Simulation summary

Ag2CuGaF6 in C2/m
functional: HSE06
remark: doubtful: it relaxed to a cell whose proportions differ from the given one's by over 8%
volume of the unit cell (Z = 2): 293.9 Å³

Fe1 Ir2 Mo1 in P4/mmm
functional: MACE-MPA-0 (machine-learned potential)
unit-cell volume: 55.62 Å³
number of formula units Z: 1
volume per atom: 13.91 Å³

ordered Y2Te0.75Se0.25 in Amm2
functional: r²SCAN
unit-cell volume (24 atoms): 641.6 Å³

Co1 Fe2 P6 in P-1
functional: r²SCAN
unit cell volume (Z = 2): 228.4 Å³

Ag3 Ca2 In1 in Cm
functional: r²SCAN
unit cell volume (12 atoms): 287.8 Å³

Pb2AlGaSn2H2 in P3m1
functional: r²SCAN
volume of the unit cell: 344.2 Å³
number of atoms in the cell: 16

MoRu3Ni2 in Amm2
functional: MACE-MPA-0 (machine-learned potential)
unit cell volume (12 atoms): 159.9 Å³
volume per atom: 13.33 Å³

Al2 Au1 La1 Zn1 in I-4m2
functional: r2SCAN+D4
volume of the conventional unit cell: 203.5 Å³
number of atoms in the cell: 10
volume per atom: 20.35 Å³

Hg3 S1 Se2 in P31m
functional: Stillinger-Weber (force field)
unit cell volume: 325.0 Å³
number of atoms in the cell: 12

La16 Pd15 Sb32 Ti1 in I-42m
functional: r2SCAN+rVV10
volume of the unit cell: 3281 Å³
number of formula units Z: 2

Ag2 Cu2 O6 Te1 in C2/m
functional: r²SCAN
unit cell volume (Z = 2): 301.9 Å³

Hg2 Mg1 S3 in Imm2
functional: r2SCAN+rVV10
unit cell volume (Z = 2): 293.6 Å³
volume per atom: 24.47 Å³

In4 S1 Se1 Te2 in P3m1
functional: PET-MAD-S 1.6+D3(BJ) (machine-learned potential)
unit cell volume: 251.6 Å³
number of formula units Z: 1

Al1 Mg2 Zn1 in P6_3/mmc
functional: MS-PBEl
unit cell volume (8 atoms): 156.7 Å³

Ni5 Si2 in C2/c
functional: optPBE-vdW
conventional cell volume (Z = 4): 317.8 Å³

Mg4 S2 Se1 Te1 in P4mm
functional: r²SCAN
conventional cell volume: 166.4 Å³
number of atoms in the cell: 8
volume per atom: 20.81 Å³

C16H13BrO2 in Cc
functional: r2SCAN+rVV10
volume of the conventional unit cell: 1215 Å³
number of atoms in the cell: 128

Mo3Sb7 in Im-3m
functional: r²SCAN
cell volume V: 890.4 Å³
number of formula units Z: 4
volume per atom: 22.26 Å³

Ba2BiFeS5 in Pnma
functional: PBEsol
unit cell volume (36 atoms): 904.3 Å³
volume per atom: 25.12 Å³

Ni3 P4 S2 Sc6 in Cmcm
functional: r²SCAN
unit cell volume (Z = 4): 965.4 Å³

CsCl-type HfRu
functional: vdW-DF-cx
cell volume V (2 atoms): 33.32 Å³
volume per atom: 16.66 Å³

Lu3Sc2Ga3O12 garnet
functional: r²SCAN
unit cell volume: 1893 Å³
number of atoms in the cell: 160

Fe3 Pd5 in P4/mmm
functional: r²SCAN
volume of the unit cell: 112.2 Å³
number of atoms in the cell: 8

F2 O1 Sb2 Sr2 Ti2 in I4/mmm
functional: PBEsol
unit cell volume: 343.8 Å³
number of formula units Z: 2

Ir8Ni in I4/mmm
functional: PBEsol
unit cell volume (18 atoms): 247.0 Å³

Sr2CuN2 in I4/mmm
functional: PET-MAD-S 1.6 (machine-learned potential)
cell volume (10 atoms): 182.5 Å³

Cu1 In1 O8 W2 in C2/c
functional: PET-OMAD-S (machine-learned potential)
conventional cell volume: 553.4 Å³
number of atoms in the cell: 48

Al2 C6 Cl10 N2 S4 in P-1
functional: r2SCAN+D3(BJ)
volume of the conventional unit cell: 524.3 Å³
number of atoms in the cell: 24

Ta1 W1 in Cmmm
functional: MACE-MPA-0 (machine-learned potential)
conventional cell volume (Z = 2): 67.95 Å³
volume per atom: 16.99 Å³

Cd6S3SeTe2 in P3m1
functional: Stillinger-Weber (force field)
volume of the conventional unit cell: 337.2 Å³
number of atoms in the cell: 12

calcium dioxide in C2/c
functional: MACE-MPA-0 (machine-learned potential)
cell volume (12 atoms): 155.1 Å³

low quartz (silicon(IV) oxide)
functional: PBEsol
volume of the conventional unit cell: 116.1 Å³
number of formula units Z: 3